[r²SCAN] ThWB4 (thorium tungsten boride) (Cmmm): ħω_p (intraband, unscreened) = 3.09 eV, lowest bare plasma energy over all polarisations = 2.35 eV, lowest-energy plasmon = 18.04 eV, solar absorptance of an opaque sample = 52 %, visible light transmittance of a 10 nm film = 28 %, bandwidth of hyperbolic dispersion = 0.00 eV
[r2SCAN+rVV10] amorphous Ge34Sb12Te54 (remark: a learned potential made the glass): vibrational specific heat (harmonic, T = 100 K) = 0.186 J g⁻¹ K⁻¹, vibrational specific heat (harmonic, T = 150 K) = 0.208 J g⁻¹ K⁻¹, vibrational specific heat (harmonic, T = 200 K) = 0.217 J g⁻¹ K⁻¹, vibrational specific heat (harmonic, T = 250 K) = 0.222 J g⁻¹ K⁻¹, vibrational specific heat (harmonic, T = 300 K) = 0.224 J g⁻¹ K⁻¹, vibrational specific heat (harmonic, T = 400 K) = 0.227 J g⁻¹ K⁻¹
[r²SCAN] intermetallic Cu4Au4Zn (I4/mmm): ħω_p (intraband, unscreened) = 7.53 eV, localised surface plasmon Q factor (−ε_1/ε_2) for 633 nm light = 2.2, solar absorptance of an opaque sample = 21 %, visible light transmittance of a 10 nm film = 45 %, bandwidth of hyperbolic dispersion = 0.00 eV, mean imaginary dielectric constant ε₂ due to interband transitions at wavelengths of 800 to 2500 nm = 33
[r²SCAN] intermetallic InGa2Sn2 (I4/mmm): reflectance at 450 nm = 77 %, reflectance at 550 nm = 75 %, reflectance at 633 nm = 74 %, reflectance at 650 nm = 73 %
[r²SCAN] Ca2RhSnGe (calcium rhodium tin germanide) (C2/m): ω_p = 3.14 eV, v_F,rms = 4.07 ×10⁵ m/s, figure of merit ρ_0λ = 22.1 ×10⁻¹⁶ Ω m², smallest intraband plasma frequency = 2.35 eV, plasma frequency along the direction where it is highest = 3.95 eV, ρλ product along the best axis = 14.8 ×10⁻¹⁶ Ω m²
[r²SCAN] MnRhAs2 (P-3m1): normalized volume derivative of the magnetic moment, (V/M)(dM/dV) = 0.58, hydrostatic bulk modulus = 110 GPa
[r2SCAN+rVV10] C12H10Cl2N2 (P21/c): principal EFG component V_zz at the N site = -9.64 ×10²¹ V/m², asymmetry parameter of the electric field gradient at N = 0.26, N quadrupolar coupling magnitude = 4.77 MHz, position of the highest-frequency peak in the nitrogen NQR spectrum = 3.88 MHz, principal EFG component V_zz at the Cl site = 34.4 ×10²¹ V/m², asymmetry parameter of the electric field gradient at Cl = 0.04
[r2SCAN+rVV10] Pm-3m LuMg(100) on Pbcn FeAl3Si2(001): interfacial work of separation = 3.15 J/m², minimum atom–atom distance between film and substrate = 2.64 Å, contact potential across the interface = -1.12 eV
[r2SCAN+D3(BJ)] TiSn2S6 (titanium tin sulfide) (C2/m): harmonic mean of the directional hole effective masses = 0.707 m_e
[HSE] GeSc4Se2Te (P2/m): formation energy from the elements = -1.5 eV per atom
[r2SCAN+rVV10] C8H8CuF6N4Sb (P-1): average Bader charge of Cu = 0.82 e, average Bader charge of Sb = 3.39 e, average Bader charge of C = 0.54 e, average Bader charge of N = -1.29 e, average Bader charge of H = 0.12 e, average Bader charge of F = -0.73 e
[r2SCAN with HSE06 band edges] bridgmanite (MgO3Si), N substituting for O (N(O)), site 8d at 0.2 0.55 0.7: zero-phonon line for electron capture in charge state 0 = 5.08 eV